Calculated properties

RbKNbBr₆ (P3̄1c)
functional: r2SCAN+rVV10
electron mass (in the ab plane): 8.7 m_e
electron mass (along c): 7.5 m_e